Q: What does HSE06 + SOC give for electrons in Ba2Ca2P2Se (I4/mmm)?
A: The Seebeck coefficient at 600 K (doping 1e+18 per cm³) is -488 μV/K, the Seebeck coefficient at 600 K (doping 1e+19 per cm³) is -293 μV/K and the Seebeck coefficient at 600 K (doping 1e+20 per cm³) is -126 μV/K.

Q: What does r2SCAN give for LuAlO3 (I4/mcm) (remark: has imaginary modes)?
A: The electronic permittivity is 4.02, the refractive index is 2.00, the birefringence is 0.098, the reflectance below the gap is 0.112, the electronic polarisability is 5.87 Å³ per formula unit and the highest polar longitudinal frequency is 871 cm-1.
As measured, LuAlO3 (Pnma) has a refractive index of 1.94 (298 K, Ce-activated).

Q: What does r2SCAN+rVV10 give for monoclinic C$_{6}$H$_{9}$GdO$_{9}$ (P2$_{1}$, no. 4)?
A: The elastic constant (C44) is 27.5 GPa, the elastic constant (C55) is 12.4 GPa, the elastic constant (C66) is 27.0 GPa, the elastic constant (C15) is 2.8 GPa, the elastic constant (C25) is -2.0 GPa and the elastic constant (C35) is 2.2 GPa.

Q: What does r2SCAN give for tetragonal MgZr$_{8}$ (I4/mmm, no. 139)?
A: The bulk modulus is 81 GPa.

Task: estimate the r2SCAN+rVV10 result for rhombohedral CsLi$_{2}$ScI$_{6}$ (R-3, no. 148).
Answer: distance to the next valence band 0.00 eV

Task: estimate the HSE06 result for cubic AsTe (Fm-3m, no. 225) (+3.6% shear deformation between [001] and [110]).
Answer: calculated band gap 0.0 eV

Task: estimate the HSE06 result for a substitutionally disordered alloy of Ba$_{x}$Sr$_{1-x}$Cu$_{2}$O$_{2}$ (x = 0.125) (I4$_{1}$/amd, no. 141).
Answer: calculated band gap 3.2 eV

Q: What does r2SCAN give for X2-lutetium oxyorthosilicate?
A: The strongest infrared line is 973 cm-1, the strongest infrared line's intensity is 870 km/mol, the total infrared intensity is 5989 km/mol and the highest polar longitudinal frequency is 1054 cm-1.

Task: estimate the r2SCAN result for ZrAuGe2 (I4/mmm).
Answer: nearest neighbours (Au–Au) 2.77 Å, nearest neighbours (Ge–Ge) 2.77 Å, nearest neighbours (Au–Ge) 2.78 Å and nearest neighbours (Zr–Ge) 2.83 Å

Task: estimate the r2SCAN+rVV10 result for Sc2SnTe4 (C2/m).
Answer: gap slope with pressure -72.4 meV/GPa, calculated gap slope with log volume 2.82 eV, calculated least direct gap slope with log volume 3.00 eV and hydrostatic bulk modulus 39.0 GPa

Task: estimate the r2SCAN result for TiFe2Pd8 (C2/m).
Answer: formation energy -0.3 eV per atom

Q: What does r2SCAN + SOC give for holes in ZnH2Se2O8 (P21/c) (remark: The holes are so heavy that they may hop rather than move in bands, which the calculation assumes)?
A: The highest power factor over relaxation time (300 K) is 13 ×10¹⁰ W/(m K² s) and the highest power factor over relaxation time (600 K) is 15 ×10¹⁰ W/(m K² s).

Task: estimate the G0W0+BSE result for hydrogen bromide phase III (at a pressure of 1 GPa).
Answer: binding energy of the lowest direct exciton 0.951 eV, energy of the lowest bright exciton 6.193 eV and refractive index at 589 nm with excitons 1.811

Task: estimate the r2SCAN+rVV10 result for monoclinic HgSn$_{3}$SbP (P2$_{1}$/m, no. 11).
Answer: interband ε2 (0.5 eV) 54, interband ε2 (0.75 eV) 52, interband ε2 (1 eV) 50, interband ε2 (1.25 eV) 47, interband ε2 (1.5 eV) 44 and interband ε2 (2 eV) 34

Q: What does r2SCAN+DMFT at 600 K with a fixed double counting, paramagnetic give for monoclinic CoPd$_{2}$Te$_{2}$ (C2, no. 5) (double counting: fixed, bands: r2scan, kelvin: 600)?
A: The paramagnet's gap by DMFT is 0.0 eV, the paramagnet's largest lasting local moment along one axis by DMFT is 0.85 μB and the largest instantaneous local moment along one axis by DMFT is 1.61 μB.

Q: What does r2SCAN give for cubic TiMnCoGe (F-43m, no. 216)?
A: The electron Frohlich coupling is 0.377, the electron polaron binding is 17 meV, the electron polaron mass is 2.5 m_e, the hole Frohlich coupling is 0.168, the hole polaron binding is 7.6 meV and the hole polaron mass is 0.52 m_e.